DFT results

When Cs2PbNiCl6 (Fm-3m) is calculated with r²SCAN+rVV10, the net spin moment is 0.0 μB/atom.
When AlOHF2 (I41/amd, no. 141) is calculated with r²SCAN+rVV10, the net spin moment is 0.0 μB/atom.